Computed values

Compound; Symmetry; Case; Theory; Mean lattice thermal conductivity at 300 K by the Boltzmann equation in r2SCAN+U, with one element's mass changed [W/(m K)]; Lattice thermal conductivity in its best direction at 300 K by the Boltzmann equation in r2SCAN+U, with one element's mass changed [W/(m K)]; Lattice thermal conductivity in its worst direction at 300 K by the Boltzmann equation in r2SCAN+U, with one element's mass changed [W/(m K)]; Ratio of the best direction's lattice thermal conductivity to the worst's at 300 K by the Boltzmann equation in r2SCAN+U, with one element's mass changed; Mean lattice thermal conductivity with one isotope of each element at 300 K by the Boltzmann equation in r2SCAN+U, with one element's mass changed [W/(m K)]; Mean width of the phonons, as a share of their frequency, at 300 K by the Boltzmann equation in r2SCAN+U, with one element's mass changed [%]
GaVO4; Cmcm; temperature: 300, mass of: Ga, mass: 52.0; Boltzmann equation in r²SCAN+U, with Ga's mass set to 52; 13.58; 16.45; 11.73; 1.40; 13.64; 1.52
CoGa(BO3)2; R-3; temperature: 300, mass of: Ga, mass: 27.0; Boltzmann equation in r²SCAN+U, with Ga's mass set to 27; 37.83; 40.40; 32.69; 1.24; 38.34; 0.63